{"formula": "monoclinic Al2Tl4Ca3", "sg": "C2/m", "xc": "LDA", "unit cell volume (Z = 2) [Å³]": 441.7}
{"formula": "Zr2FeNiSb2", "sg": "R3m", "xc": "r2SCAN", "unit cell volume (hexagonal axes) [Å³]": 339.3, "number of formula units Z": 3, "volume per atom [Å³]": 18.85}
{"formula": "ZrWMoN2", "sg": "Cc", "xc": "PBEsol", "unit cell volume (Z = 4) [Å³]": 240.0}
{"formula": "trigonal GaInP2", "sg": "P3m1", "xc": "PBE", "unit cell volume [Å³]": 94.47, "number of formula units Z": 1, "volume per atom [Å³]": 23.62}
{"formula": "Nb4GaC2", "sg": "R-3m", "xc": "PBEsol", "unit cell volume (hexagonal axes) [Å³]": 295.5, "number of formula units Z": 3, "volume per atom [Å³]": 14.07}
{"formula": "Ti2ZrC3", "sg": "Immm", "xc": "rMS-RPBEl", "unit cell volume [Å³]": 135.0, "number of formula units Z": 2}
{"formula": "orthorhombic BiPS4", "sg": "Ibca", "xc": "vdW-DF2", "unit cell volume [Å³]": 2587, "number of formula units Z": 16, "volume per atom [Å³]": 26.95}
{"formula": "rhombohedral TiNaO2", "sg": "R3m", "xc": "SevenNet-0 (machine-learned potential)", "unit cell volume (hexagonal axes, 12 atoms) [Å³]": 131.6, "volume per atom [Å³]": 10.97}